{"formula": "Cu4Al", "sg": "P-3m1, No. 164", "xc": "DFT-PBEsol", "cell volume [Å³]": 120.5, "number of formula units Z": 2}
{"formula": "B2 CsF", "xc": "DFT-r2SCAN", "volume of the unit cell [Å³]": 48.08, "number of atoms in the cell": 2}
{"formula": "KCuZrS3", "sg": "Cmcm, No. 63", "xc": "DFT-r2SCAN", "cell volume [Å³]": 519.1, "number of atoms in the cell": 24}
{"formula": "anatase-type SnO2", "sg": "I41/amd", "xc": "vdW-DF2", "cell volume [Å³]": 184.8, "number of formula units Z": 4, "volume per atom [Å³]": 15.40}
{"formula": "ZrS2", "sg": "P63mc, No. 186", "xc": "PBE+D3(BJ)", "unit cell volume (Z = 2) [Å³]": 132.0}
{"formula": "Ag2HgGeSe4", "sg": "I-42m, No. 121", "xc": "DFT-r2SCAN", "unit cell volume [Å³]": 425.6, "number of formula units Z": 2}
{"formula": "wurtzite ZnO", "sg": "P63mc", "xc": "DFT-PBEsol", "volume of the unit cell [Å³]": 47.43, "number of atoms in the cell": 4}
{"formula": "AgScSe2", "sg": "P3m1, No. 156", "xc": "r2SCAN+rVV10", "volume of the unit cell (4 atoms) [Å³]": 93.88, "volume per atom [Å³]": 23.47}
{"formula": "InSbTe2", "sg": "R-3m", "xc": "MACE-MPA-0 (machine-learned potential)", "volume of the conventional unit cell (hexagonal axes) [Å³]": 403.6, "number of formula units Z": 3}
{"formula": "Ba3SrMg4F16", "sg": "Cm", "xc": "DFT-r2SCAN", "unit cell volume (48 atoms) [Å³]": 681.6, "volume per atom [Å³]": 14.20}
{"formula": "Na4BaSb2", "sg": "R-3m", "xc": "r2SCAN+rVV10", "unit cell volume (hexagonal axes) [Å³]": 652.9, "number of atoms in the cell": 21}
{"formula": "BaMn2Bi2", "sg": "I4/mmm, No. 139", "xc": "MACE-MPA-0 (machine-learned potential)", "conventional cell volume [Å³]": 280.3, "number of atoms in the cell": 10}
{"formula": "Sr6Ce2O9", "sg": "C2/m, No. 12", "xc": "DFT-r2SCAN", "volume of the conventional unit cell [Å³]": 1155, "number of formula units Z": 4}
{"formula": "NiSi2", "sg": "Fm-3m, No. 225", "xc": "RPBE", "cell volume [Å³]": 165.6, "number of formula units Z": 4}
{"formula": "NaLiI6O16", "sg": "P-4", "xc": "DFT-PBE", "unit cell volume (24 atoms) [Å³]": 394.7}
{"formula": "CoAuCu2In8", "sg": "I4/mmm, No. 139", "xc": "DFT-r2SCAN", "volume of the unit cell [Å³]": 507.0, "number of atoms in the cell": 24}
{"formula": "PaIr3", "sg": "Pm-3m", "xc": "DFT-PBEsol", "conventional cell volume (4 atoms) [Å³]": 65.82, "volume per atom [Å³]": 16.45}
{"formula": "GdNiGa4Ge2", "sg": "R-3m", "xc": "DFT-PBEsol", "unit-cell volume (hexagonal axes) [Å³]": 439.6, "number of formula units Z": 3}
{"formula": "TaNb2C3", "sg": "P-3m1, No. 164", "xc": "PET-MAD-S 1.6 (machine-learned potential)", "conventional cell volume (Z = 1) [Å³]": 67.63}
{"formula": "RbAuO", "sg": "I4/mmm, No. 139", "xc": "DFT-r2SCAN", "unit cell volume (24 atoms) [Å³]": 577.9, "volume per atom [Å³]": 24.08}
{"formula": "KGdO2", "sg": "R-3m, No. 166", "xc": "MS-PBEl", "unit cell volume (hexagonal axes) [Å³]": 205.1, "number of formula units Z": 3}
{"formula": "LiBeAs", "sg": "P4/nmm", "xc": "DFT-PBEsol", "unit cell volume (6 atoms) [Å³]": 85.01, "volume per atom [Å³]": 14.17}
{"formula": "Ca2As", "sg": "I4/mmm, No. 139", "xc": "r2SCAN+rVV10", "cell volume V [Å³]": 323.0, "number of formula units Z": 4}
{"formula": "RhNi5Al6", "sg": "P4/mmm", "xc": "MACE-MPA-0 (machine-learned potential)", "unit cell volume [Å³]": 147.3, "number of atoms in the cell": 12}